Simulation summary

Q: What does r2SCAN give for cubic NiCuGaAl (space group No. 216)?
A: The 450 nm reflectance is 61 %, the 550 nm reflectance is 59 %, the 633 nm reflectance is 56 % and the 650 nm reflectance is 55 %.

Q: What does r2SCAN give for orthorhombic RuIrZn<sub>6</sub> (space group No. 25)?
A: The 450 nm reflectance is 51 %, the 550 nm reflectance is 57 %, the 633 nm reflectance is 58 % and the 650 nm reflectance is 58 %.

Q: What does r2SCAN give for orthorhombic SrCuZn<sub>2</sub>Al (space group No. 44)?
A: The 450 nm reflectance is 63 %, the 550 nm reflectance is 69 %, the 633 nm reflectance is 73 % and the 650 nm reflectance is 73 %.

Q: What does r2SCAN give for Tb (space group Im-3m)?
A: The 450 nm reflectance is 50 %, the 550 nm reflectance is 47 %, the 633 nm reflectance is 46 % and the 650 nm reflectance is 46 %.

Q: What does r2SCAN give for monoclinic RhGe<sub>2</sub> (space group No. 12)?
A: The 450 nm reflectance is 51 %, the 550 nm reflectance is 52 %, the 633 nm reflectance is 53 % and the 650 nm reflectance is 52 %.

Task: estimate the r2SCAN result for Ta3Mn (space group Immm).
Answer: 450 nm reflectance 59 %, 550 nm reflectance 60 %, 633 nm reflectance 61 % and 650 nm reflectance 62 %

Task: estimate the r2SCAN result for orthorhombic LaNiCuIn<sub>5</sub> (space group No. 44).
Answer: 450 nm reflectance 61 %, 550 nm reflectance 60 %, 633 nm reflectance 61 % and 650 nm reflectance 62 %

Task: estimate the r²SCAN+rVV10 result for orthorhombic CaLa<sub>2</sub>Bi<sub>3</sub> (space group No. 71).
Answer: 450 nm reflectance 34 %, 550 nm reflectance 32 %, 633 nm reflectance 31 % and 650 nm reflectance 31 %